[r2SCAN+D3(BJ)-ATM] tetragonal YSbV₂O₈ in I4̄m2, No. 119 (remark: without LO-TO splitting): top zone-centre optical mode = 902 cm-1
[HSE06] tetragonal Ga₂Fe₂YC in P4/mmm, No. 123, (001)-plane biaxial strain: -1.5% (remark: without LO-TO splitting): top zone-centre optical mode = 612 cm-1
[rVV10] C8H12O4 in P-1, at 2 GPa (remark: without LO-TO splitting): top zone-centre optical mode = 3459 cm-1
[PBEsol] orthorhombic ULi₂O₄ in Cmmm, No. 65 (remark: without LO-TO splitting): top zone-centre optical mode = 715 cm-1
[r2SCAN] monoclinic MoBa₃O₆ in C2/m, No. 12, (001)-plane biaxial strain: -0.75% (remark: without LO-TO splitting): top zone-centre optical mode = 762 cm-1
[HSE06] A15 V3Sb in Pm-3n (remark: without LO-TO splitting): top zone-centre optical mode = 287 cm-1
[HSE06] monoclinic Al₂Ga₂As₃Sb in C2, No. 5, -3% biaxial strain parallel to (001), zero out-of-plane strain (remark: without LO-TO splitting): top zone-centre optical mode = 387 cm-1
[PET-MAD-S 1.6 (machine-learned potential)] K2HfBrI5 in I4mm (remark: without LO-TO splitting): top zone-centre optical mode = 196 cm-1
[MACE-MPA-0 (machine-learned potential)] cubic W in Pm3̄n, No. 223, -0.5% strain applied along the [110] axis (remark: without LO-TO splitting): top zone-centre optical mode = 187 cm-1
[PET-OMat-S (machine-learned potential)] alpha-SnS in Pnma, -1.2% biaxial strain in the (010) plane (remark: without LO-TO splitting): top zone-centre optical mode = 276 cm-1
[r2SCAN+rVV10] monoclinic Pr₂BC in C2/m, No. 12 (remark: without LO-TO splitting): top zone-centre optical mode = 1161 cm-1
[SG4] rhombohedral SnSrF₆ in R3̄, No. 148 (remark: without LO-TO splitting): top zone-centre optical mode = 590 cm-1